Simulation summary

Mg3Si9B36C [R3m] (at 300 K) was studied in DFT-r2SCAN, where its frequency at which the normalised accumulated lattice thermal conductivity for 100 nm crystallites reaches 90% equals 428 cm^-1.
Within DFT-r2SCAN, BaSbAsO6 [P312] (at 300 K) is found to have a frequency at which the normalised accumulated lattice thermal conductivity for 100 nm crystallites reaches 50% of 89 cm^-1 and a frequency at which the normalised accumulated lattice thermal conductivity for 100 nm crystallites reaches 90% of 280 cm^-1.
Within r2SCAN+U, Ni2O(SO4) [C2/m] (at 300 K) is found to have a frequency at which the normalised accumulated lattice thermal conductivity for 100 nm crystallites reaches 50% of 66 cm^-1 and a frequency at which the normalised accumulated lattice thermal conductivity for 100 nm crystallites reaches 90% of 321 cm^-1.
Ca5TeSe4 [I4/m] (at 300 K) was studied in r2SCAN+rVV10, where its frequency at which the normalised accumulated lattice thermal conductivity for 100 nm crystallites reaches 50% equals 84 cm^-1 and its frequency at which the normalised accumulated lattice thermal conductivity for 100 nm crystallites reaches 90% equals 129 cm^-1.
RbGa3(SeO3)2F6 [P6_3mc] (at 300 K) was studied in DFT-r2SCAN, where its frequency at which the normalised accumulated lattice thermal conductivity for 100 nm crystallites reaches 50% equals 68 cm^-1 and its frequency at which the normalised accumulated lattice thermal conductivity for 100 nm crystallites reaches 90% equals 322 cm^-1.
Within r2SCAN+rVV10, 3R-Lu2CCl2 (at 300 K) is found to have a frequency at which the normalised accumulated lattice thermal conductivity for 100 nm crystallites reaches 50% of 82 cm^-1 and a frequency at which the normalised accumulated lattice thermal conductivity for 100 nm crystallites reaches 90% of 183 cm^-1.
Within DFT-r2SCAN, Ba4Ir3TaO12 [R-3m] (at 600 K) is found to have a frequency at which the normalised accumulated lattice thermal conductivity for 100 nm crystallites reaches 50% of 70 cm^-1 and a frequency at which the normalised accumulated lattice thermal conductivity for 100 nm crystallites reaches 90% of 290 cm^-1.
Within r2SCAN+U, FeP3O11 [C2/c] (at 300 K) is found to have a frequency at which the normalised accumulated lattice thermal conductivity for 100 nm crystallites reaches 50% of 60 cm^-1 and a frequency at which the normalised accumulated lattice thermal conductivity for 100 nm crystallites reaches 90% of 208 cm^-1.
Within DFT-r2SCAN, MnCrVSe4 [Cm] (at 600 K) is found to have a frequency at which the normalised accumulated lattice thermal conductivity for 100 nm crystallites reaches 50% of 62 cm^-1 and a frequency at which the normalised accumulated lattice thermal conductivity for 100 nm crystallites reaches 90% of 125 cm^-1.
TbBi2O4Br [P4/mmm] (at 600 K) was studied in DFT-r2SCAN, where its frequency at which the normalised accumulated lattice thermal conductivity for 100 nm crystallites reaches 50% equals 62 cm^-1 and its frequency at which the normalised accumulated lattice thermal conductivity for 100 nm crystallites reaches 90% equals 328 cm^-1.
Sr2GaSbSe5 [Cmc2_1] (at 300 K) was studied in r2SCAN+rVV10, where its frequency at which the normalised accumulated lattice thermal conductivity for 100 nm crystallites reaches 50% equals 41 cm^-1 and its frequency at which the normalised accumulated lattice thermal conductivity for 100 nm crystallites reaches 90% equals 122 cm^-1.
BaGd2PdO5 [P4/mbm] (at 600 K) was studied in DFT-r2SCAN, where its frequency at which the normalised accumulated lattice thermal conductivity for 100 nm crystallites reaches 50% equals 77 cm^-1 and its frequency at which the normalised accumulated lattice thermal conductivity for 100 nm crystallites reaches 90% equals 382 cm^-1.
chromium thiophosphate [P-1] (at 300 K) was studied in r2SCAN+rVV10, where its frequency at which the normalised accumulated lattice thermal conductivity for 100 nm crystallites reaches 50% equals 76 cm^-1 and its frequency at which the normalised accumulated lattice thermal conductivity for 100 nm crystallites reaches 90% equals 215 cm^-1.
CuGaGeTe4 [I-4] (at 600 K) was studied in r2SCAN+rVV10, where its frequency at which the normalised accumulated lattice thermal conductivity for 100 nm crystallites reaches 50% equals 40 cm^-1 and its frequency at which the normalised accumulated lattice thermal conductivity for 100 nm crystallites reaches 90% equals 72 cm^-1.
Within DFT-r2SCAN, GaAl2CrS6 [C2/c] (at 600 K) is found to have a frequency at which the normalised accumulated lattice thermal conductivity for 100 nm crystallites reaches 50% of 58 cm^-1 and a frequency at which the normalised accumulated lattice thermal conductivity for 100 nm crystallites reaches 90% of 186 cm^-1.
CdPt3O6 [Cmmm] (at 300 K) was studied in DFT-r2SCAN, where its frequency at which the normalised accumulated lattice thermal conductivity for 100 nm crystallites reaches 50% equals 115 cm^-1 and its frequency at which the normalised accumulated lattice thermal conductivity for 100 nm crystallites reaches 90% equals 239 cm^-1.
BTe [R-3m] (at 300 K) was studied in r2SCAN+rVV10, where its frequency at which the normalised accumulated lattice thermal conductivity for 100 nm crystallites reaches 50% equals 104 cm^-1 and its frequency at which the normalised accumulated lattice thermal conductivity for 100 nm crystallites reaches 90% equals 153 cm^-1.
Within DFT-r2SCAN, Sr6TiO8 [Fm-3m] (at 300 K) is found to have a frequency at which the normalised accumulated lattice thermal conductivity for 100 nm crystallites reaches 50% of 75 cm^-1 and a frequency at which the normalised accumulated lattice thermal conductivity for 100 nm crystallites reaches 90% of 221 cm^-1.
europium(II) metaborate [Pbcn] (at 300 K) was studied in DFT-r2SCAN, where its frequency at which the normalised accumulated lattice thermal conductivity for 100 nm crystallites reaches 50% equals 387 cm^-1.
RhSbS3 [Pnma] (at 600 K) was studied in DFT-r2SCAN, where its frequency at which the normalised accumulated lattice thermal conductivity for 100 nm crystallites reaches 50% equals 83 cm^-1 and its frequency at which the normalised accumulated lattice thermal conductivity for 100 nm crystallites reaches 90% equals 176 cm^-1.
Within DFT-r2SCAN, YScSe3 [Pnma] (at 300 K) is found to have a frequency at which the normalised accumulated lattice thermal conductivity for 100 nm crystallites reaches 50% of 60 cm^-1 and a frequency at which the normalised accumulated lattice thermal conductivity for 100 nm crystallites reaches 90% of 183 cm^-1.
Within r2SCAN+rVV10, B1 sodium iodide (at 300 K) is found to have a frequency at which the normalised accumulated lattice thermal conductivity for 100 nm crystallites reaches 50% of 43 cm^-1 and a frequency at which the normalised accumulated lattice thermal conductivity for 100 nm crystallites reaches 90% of 64 cm^-1.
Within r2SCAN+rVV10, Ge8Se7S [P-1] (at 600 K) is found to have a frequency at which the normalised accumulated lattice thermal conductivity for 100 nm crystallites reaches 50% of 43 cm^-1 and a frequency at which the normalised accumulated lattice thermal conductivity for 100 nm crystallites reaches 90% of 91 cm^-1.
Within r2SCAN+U, Ge2V2O7 [C2/c] (at 600 K) is found to have a frequency at which the normalised accumulated lattice thermal conductivity for 100 nm crystallites reaches 50% of 61 cm^-1 and a frequency at which the normalised accumulated lattice thermal conductivity for 100 nm crystallites reaches 90% of 281 cm^-1.